Simulation summary

Formula; Symmetry; Case; Method; Remark; Result
Na3LiZnFeO6; C2; -; r²SCAN+U shifted to the HSE06 gap; -; "long-wavelength refractive index 2.79; high-frequency dielectric constant ε∞ 7.78; n(589 nm) 2.42; long-wavelength Δn 0.995; birefringence Δn at 589 nm 1.054; energy at which direct absorption first reaches 1 per micrometre 1.24 eV"
CrPd12Sn3; P4/mmm; -; r2SCAN; -; density of states at the Fermi level with spin-orbit coupling 0.55 per eV per atom
HfNb3O6; R-3; at 600 K; r2SCAN; -; "median phonon MFP for thermal transport 60 nm; median group velocity of heat-carrying phonons 3.3 km s⁻¹; median lifetime of heat-carrying phonons 16 ps"
In3AlN3P; P3m1; -; HSE06; -; V/N 16 Å³/atom
NaAc4Co3O12; Im-3; -; r²SCAN+U; -; "unsigned on-site spin magnetic moment (Co, w/ SOC) 1.46 μB; net μ_spin (SOC) 4.24 μB per formula unit"
chalcopyrite Ga0.5Al0.5N; -; -; r2SCAN; -; V/N 11 Å³/atom
Mg3ZnO4; Pm-3m; -; r²SCAN+rVV10; -; "G 121 GPa; Young's modulus (Y) 296 GPa"
a-Ge–Te–Se (19 at.% Ge, 26 at.% Te and 55 at.% Se); -; -; r²SCAN+rVV10; a learned potential made the glass; "harmonic specific heat at 500 K 0.271 J g⁻¹ K⁻¹; harmonic specific heat at 600 K 0.272 J g⁻¹ K⁻¹"
Pd8GaSn2; Immm; -; r2SCAN; -; "per-atom electron population of the occupied Sn(5s) states 1.3; EF-referenced center of mass of the occupied Sn 5s partial DOS -8.14 eV; per-atom electron population of the occupied Sn(5p) states 2.5; EF-referenced center of mass of the occupied Sn 5p partial DOS -3.91 eV"
InVO4; Cmcm; -; r2SCAN; -; "lowest optical phonon frequency at Γ (imaginary shown as negative) 107.7 cm⁻¹; average ε∞ 3.864; orientationally averaged refractive index in the long-wavelength limit 1.966"
Ba2Cu7(AsO4)6; P-1; T/K = 600; r2SCAN; -; "lattice contribution to the thermal conductivity along a within one grain of size 100 nm 1.3 W m-1 K-1; lattice thermal conductivity along the b axis within a single 100 nm grain 0.96 W m-1 K-1; phonon thermal conductivity in the c direction inside one 100 nm grain 1.2 W m-1 K-1"
RhCu2Zn6; C2/m; -; r2SCAN; -; "second-order elastic constant C11 198 GPa; second-order elastic constant C12 112 GPa; second-order elastic constant C13 83.9 GPa; second-order elastic constant C22 163 GPa; second-order elastic constant C23 117 GPa; second-order elastic constant C33 178 GPa"